{"compound": "MgY2O4", "space_group": "#227", "method": "DD-RSH-CAM+SOC", "computed smallest direct gap [eV]": 7.167}
{"compound": "FeNi3Pd4", "space_group": "#12", "method": "r2SCAN", "site moments (Fe) [μB]": 3.42}
{"compound": "Al(100) [Fm-3m] on top of In2O3(110) [Ia-3]", "method": "r2SCAN+rVV10", "shortest distance across [Å]": 1.77, "interface dipole [eV]": 0.398}
{"compound": "Pt4Ag5", "space_group": "#139", "method": "EAM (force field)", "shear modulus (Hill average) [GPa]": 45.70, "Young's modulus (Hill average) [GPa]": 124.7, "elastic constant C11 [GPa]": 202.1, "elastic constant C12 [GPa]": 97.12, "elastic constant C13 [GPa]": 144.1, "elastic constant C33 [GPa]": 227.4}
{"compound": "Sr2PtGeN", "space_group": "#11", "method": "r2SCAN", "field gradient Vzz (Ge) [×10²¹ V/m²]": 10.0, "field gradient's asymmetry (Ge)": 0.87, "quadrupole coupling size (Ge) [MHz]": 47.6, "highest NQR line (Ge) [MHz]": 7.42, "field gradient Vzz (N) [×10²¹ V/m²]": 2.26, "field gradient's asymmetry (N)": 0.26}
{"compound": "Ba3LaCuAs4", "space_group": "#123", "method": "r2SCAN", "formation energy [eV/atom]": -1.03}
{"compound": "NiMnSc2O6", "space_group": "P21/c", "system": "(010) surface, ending in O over O and Sc, from the bulk band edges", "method": "HSE06", "surface ionization energy [eV]": 6.85}
{"compound": "CaY2Se4", "space_group": "#63", "method": "r2SCAN+rVV10", "electrons per atom (filled shells, Y 4d)": 1.8, "electrons per atom (filled shells, Se 4p)": 4.9, "band centre from the valence band top (filled shells, Se 4p) [eV]": -2.00}
{"compound": "YSc5Pt6", "space_group": "#65", "method": "r2SCAN", "colour CIELAB (L*)": 78, "colour CIELAB (a*)": -6, "colour CIELAB (b*)": 35, "colour CIELAB (C*)": 36}
{"compound": "Bi6RuO12", "space_group": "P-1", "method": "r2SCAN", "shear modulus [GPa]": 25, "Young's modulus [GPa]": 69}
{"compound": "Zr4GaC2P", "space_group": "#187", "method": "PET-OMAD-S (machine-learned potential)", "shear modulus (Hill average) [GPa]": 92.18, "Young's modulus (Hill average) [GPa]": 226.8, "elastic constant C11 [GPa]": 252.3, "elastic constant C12 [GPa]": 88.64, "elastic constant C13 [GPa]": 83.84, "elastic constant C33 [GPa]": 245.4}
{"compound": "HfTe2", "space_group": "#165", "method": "r2SCAN+D4", "barrier to sliding [meV/Å²]": 0.20, "barrier to sliding, at the harder gap if there are two [meV/Å²]": 0.20}
{"compound": "R-3 NaBiO3(0001) on Fd-3m Ge(100)", "method": "r2SCAN+rVV10 with HSE06 band edges", "valence offset (film less substrate) [eV]": -3.34, "conduction offset (film less substrate) [eV]": -1.37}
{"compound": "Hf6NiAl2", "space_group": "#189", "method": "PBEsol", "lowest optical phonon at the zone centre (negative if imaginary) [cm⁻¹]": 91.71}
{"compound": "NaBaCdAs2", "space_group": "#12", "method": "HSE06", "computed band gap [eV]": 0.46}
{"compound": "C14H14Br4O5", "space_group": "#2", "method": "r2SCAN+rVV10", "energy above hull [meV/atom]": 236, "cohesive energy [eV/atom]": 4.65, "density [g/cm³]": 2.31}
{"compound": "Al6AsP5", "space_group": "#8", "system": "Si substitutional on P (Si_P)", "method": "r2SCAN+rVV10, against HSE06's band edges", "defect's deepest level, from the nearer band edge [eV]": 0.77, "dopant acceptor level above the valence-band top [eV]": 0.77}
{"compound": "LaScZnAl", "space_group": "#216", "method": "r2SCAN", "absorption of a small sphere in water (400 to 700 nm) [μm²/μm³]": 13, "absorption of a small sphere in water (700 to 1350 nm) [μm²/μm³]": 4.3}
{"compound": "LiLu(NO3)3Cl", "space_group": "#1", "method": "G0W0@r2SCAN", "least direct gap by G0W0 from r2SCAN [eV]": 8.34, "excess of the least direct gap over the band gap by G0W0 from r2SCAN [eV]": 0.00}
{"compound": "Hf3S3Se2Te", "space_group": "P3m1", "method": "r2SCAN", "remark": "doubtful: it includes the strain energy of another functional's geometry", "formation energy [eV/atom]": -1.58}
{"compound": "Mg3V2Si4O14", "space_group": "C2/c", "method": "r2SCAN+U", "energy above hull [meV/atom]": 92, "density [g/cm³]": 3.31}
{"compound": "melt-quenched amorphous Hf0.47Si0.31Zr0.22O1.15N0.57", "method": "r2SCAN+rVV10", "remark": "a learned potential made the glass; this method failed its lab check; its conductivities tend to be low", "Allen-Feldman thermal conductivity at 300 K [W/(m K)]": 0.736, "thermal diffusivity at 300 K [mm²/s]": 0.317}
{"compound": "K4AsBr", "space_group": "#141", "method": "r2SCAN+rVV10 shifted to the HSE06 gap", "computed onset above band gap [eV]": 0.17, "onset of direct absorption at 10 per μm [eV]": 1.93, "direct absorption at 589 nm [per μm]": 13, "efficiency of an ideal solar cell 0.5 μm thick by direct absorption [%]": 19.9}
{"compound": "Hf2ZrPd2", "space_group": "#127", "method": "r2SCAN", "formation energy [eV/atom]": -0.51}